Computed values

Hf₂GeSb in R3m, #160
functional: r²SCAN
CIELAB lightness L*: 74
colour parameter a*: -1
CIELAB b*: 2
C* (CIELAB color): 2

Zn₃PdCa₂Ge₄ in P-4m2, #115
functional: r²SCAN
average volume of calcium atoms by Bader partitioning: 14.3 Å3
average volume of palladium atoms by Bader partitioning: 21.3 Å3
average volume of zinc atoms by Bader partitioning: 16.5 Å3
average volume of germanium atoms by Bader partitioning: 22.5 Å3

Pu₂NiRbS₄ in Cmcm, #63
functional: r²SCAN
magnetisation μ0M: 0.54 T
spin polarisation P(EF): 100 %

ZnMg₃Li in Cmcm, #63
functional: r²SCAN
electron population outside the atomic regions per formula unit: 0.20

non-crystalline Se-As-Ge (27 at.% As and 5 at.% Ge, balance Se)
functional: r²SCAN+rVV10
remark: a learned potential made the glass
harmonic cV at 100 K: 0.224 kJ/(kg K)
harmonic cV at 150 K: 0.267 kJ/(kg K)
harmonic cV at 200 K: 0.288 kJ/(kg K)
harmonic cV at 250 K: 0.299 kJ/(kg K)
harmonic cV at 300 K: 0.305 kJ/(kg K)
harmonic cV at 400 K: 0.312 kJ/(kg K)

GaCo₅S₈ in F-43m, #216
functional: r²SCAN+U and HSE06
ε(0): 14

AuSc₂YN in P4/mmm, #123
functional: r²SCAN
imaginary part of the interband dielectric function at 0.5 eV: 32
imaginary part of the interband dielectric function at 0.75 eV: 23
imaginary part of the interband dielectric function at 1 eV: 16
imaginary part of the interband dielectric function at 1.25 eV: 14
imaginary part of the interband dielectric function at 1.5 eV: 13
imaginary part of the interband dielectric function at 2 eV: 12

VK₃O₃S in P2₁/m, #11, oxygen self-interstitial, in the growth regime where the defect forms most readily
functional: r²SCAN with HSE06 band edges
defect formation energy at the valence band maximum (q = +1): 1.12 eV
defect formation energy at the valence band maximum (q = 0): 1.77 eV
defect formation energy at the valence band maximum (q = -1): 4.83 eV
defect formation energy at the valence band maximum (q = -2): 8.00 eV

MgCdZn2S4 in I-42m
functional: r²SCAN
enthalpy of formation: -1.1 eV atom⁻¹

Ga₂PtBa₃ in C2/c, #15
functional: r²SCAN
intraband plasma frequency: 1.99 eV
Fermi-surface rms average of vF: 3.45 ×10⁵ m/s
electrical resistivity times electron MFP: 46.3 ×10⁻¹⁶ Ω m²
plasma frequency along the direction where it is lowest: 1.30 eV
largest principal value of ωp: 2.88 eV
ρλ along the most favorable axis: 24.1 ×10⁻¹⁶ Ω m²

SrSi₇P₁₀ in P1, #1, at T = 300 K
functional: r²SCAN
grain-interior phonon thermal conductivity parallel to a at 100 nm grain size: 1.7 W m-1 K-1
lattice contribution to the thermal conductivity along b within one grain of size 100 nm: 1.4 W m-1 K-1
grain-interior phonon thermal conductivity parallel to c at 100 nm grain size: 1.3 W m-1 K-1

PdRhYCa in F-43m, #216, neutral palladium monovacancy, at the Pd-rich extreme
functional: r²SCAN
defect formation energy (no ionic relaxation): 1.42 eV
ΔM_tot: 0.0 μB

RhCa₂Na₃O₆ in C2/m, #12
functional: r²SCAN shifted to the HSE06 gap
refractive index n along [010] at λ = 589 nm: 0.45
n(589 nm) at 6° from the a axis: 1.54
refractive index at 589 nm approximately along c*: 2.42

OsAgF₆ in R-3, #148
functional: r²SCAN
absolute local spin moment on Os including SOC: 1.35 μB

YbSi₂ (10-11) grown on cubic ZnS (110)
functional: r²SCAN+rVV10
remark: this method failed a lab check: work of separation
W_sep: 1.11 J m-2

SrYCuS3 in Cmcm
functional: r²SCAN
remark: elastically unstable
C44: -1.8 GPa
C55: 38.2 GPa
C66: 46.1 GPa

PtMn₂Nb in P4/mmm, #123
functional: r²SCAN
magnetic moment at the Nb site: -1.28 μB
magnetic moment at the Mn site: 3.35 μB
magnetic moment at the Pt site: 0.12 μB

Al₂Ca₄N in I4₁/amd, #141
functional: r²SCAN
G: 38.1 GPa
Young's modulus: 90.9 GPa
Poisson's ratio: 0.19
ρ_calc: 2.27 g/cm^3
bulk modulus: 49.0 GPa
universal anisotropy: 0.19

ZnBaCl₄ in Pbcn, #60
functional: r²SCAN and r²SCAN+rVV10
ε(0): 8

Cu3TeS in P21/m
functional: r²SCAN+rVV10
bulk modulus B: 54 GPa

AlInSrTe₄ in P4/nbm, #125, at T = 300 K
functional: r²SCAN+rVV10
median free path of the heat carriers: 30 nm
κ-weighted median phonon speed: 1.6 km s⁻¹
τ_median of heat-conducting phonons: 17 ps

Ca₂Li₂Si₂O₇ in P6₁22, #178
functional: r²SCAN shifted to the HSE06 gap
energy at which direct absorption first reaches 1 per micrometre: 7.13 eV
calculated absorption onset energy minus bandgap: 0.52 eV
energy at which direct absorption first reaches 10 per micrometre: 7.90 eV
absorption coefficient at 589 nm from direct transitions: 0.00 per μm
ideal solar cell efficiency for a 0.5 μm thick absorber with direct absorption only: 0.0 %

Co₄RhNb in F-43m, #216
functional: PBEsol+DMFT
largest persistent d-electron local moment in the paramagnet: 0.630 μB
maximum short-time (τ = 0) d-shell moment: 1.749 μB

RbMn2PuI8 in P-3
functional: r²SCAN+U
magnitude of e²qQ/h at the Mn site: 23.3 MHz
Mn NQR frequency ν_NQR (highest line): 6.99 MHz